First-principles data

Compound; Symmetry; System; Theory; Remark; Result
LaAlP2O8; P-3, #147; -; r2SCAN; -; "band center of the strongest IR absorption 1081 cm^-1; highest infrared intensity among the vibrational modes 3758 km/mol; ΣI_IR 9179 km/mol; highest infrared-active longitudinal optical mode frequency 1192 cm^-1"
AlSc5; P4/mmm, #123; -; r2SCAN; -; "free-carrier plasma frequency 2.24 eV; RMS Fermi velocity 2.81 ×10⁵ m/s; resistivity–mean free path product (ρλ) 29.5 ×10⁻¹⁶ Ω m²; ħω_p,min 1.03 eV; maximum plasma frequency 2.64 eV; ρλ product along the best axis 21.6 ×10⁻¹⁶ Ω m²"
ScMg6Ag; P4/mmm; -; r2SCAN; -; "average Bader volume per Sc atom 18.8 Å^3; average Bader volume per Mg atom 17.0 Å^3; average Bader volume per Ag atom 49.0 Å^3"
orthorhombic In4Se3(100)/rhombohedral GeSb2Te4(0001); -; -; r²SCAN+rVV10; -; "work of separation W_sep 0.43 J/m²; minimum distance across the interface d_min 2.91 Å"
BaPtGe2; Cmcm; -; r2SCAN; -; "C11 106 GPa; C12 43.2 GPa; C13 55.1 GPa; C22 133 GPa; C23 69.3 GPa; C33 117 GPa"
WB4(0001); P63/mmc, #194; B-terminated, with B and W beneath; r2SCAN; -; vertical relaxation of surface boron (negative towards the centre of the slab) -0.14 Å
CaPt5Ga2; Immm; -; r2SCAN; -; "ε2 at 0.5 eV excluding the intraband (Drude) term 39; ε2 at 0.75 eV excluding the intraband (Drude) term 32; ε2 at 1 eV excluding the intraband (Drude) term 30; ε2 at 1.25 eV excluding the intraband (Drude) term 24; ε2 at 1.5 eV excluding the intraband (Drude) term 24; ε2 at 2 eV excluding the intraband (Drude) term 25"
ZnN6; P21/c, #14; +1.5% uniaxial deformation along [010]; r²SCAN+D3(BJ); -; wavenumber of the lowest-lying optical phonon at the Brillouin zone centre (negative if imaginary) 31.22 cm^-1
AgCu4La(311); F-43m, #216; -; r2SCAN; -; γ_surf 1.25 J/m²
CuSc3Y3Si2; P-62m, #189; -; PET-MAD-S 1.6 (machine-learned potential); -; "isotropic shear modulus μ (Hill approximation) 32.44 GPa; polycrystalline Young's modulus (Hill) 84.20 GPa; single-crystal elastic constant C11 104.2 GPa; single-crystal elastic constant C12 50.72 GPa; single-crystal elastic constant C13 56.33 GPa; single-crystal elastic constant C33 90.40 GPa"
In2AgPSe2; I-4m2, #119; F substituting for Se, in the growth environment that most promotes this defect; r²SCAN+rVV10 with HSE06 band edges; -; "formation energy (charge +1, Fermi level at VBM) 0.71 eV; formation energy (charge 0, Fermi level at VBM) 1.56 eV; formation energy (charge -1, Fermi level at VBM) 2.52 eV"
Sc2YSi4; Immm, #71; -; r2SCAN; metallic, and in good metals electrons carry most of the heat; "B/G ratio 1.51; longitudinal wave speed cL 7.23 km s⁻¹; transverse speed of sound 4.29 km s⁻¹; mean sound speed 4.75 km s⁻¹; TD 536 K; glass limit of κ_lat 1.3 W/mK"
In3Ir2Y3; P-62m, #189; -; r2SCAN; -; volume 22.9 Å^3/atom
NiAgBr6; P-1, #2; -; HSE06; -; calculated minimum direct energy gap 0.50 eV
Sr3Pt2Al9; Immm; -; r2SCAN; -; "real part of the dielectric function at 633 nm -0.59; imaginary relative permittivity (2nk) at 633 nm 17"
Nb2Hf3B6(111); Cmmm, #65; -; r2SCAN; -; γ_surf 3.02 J/m²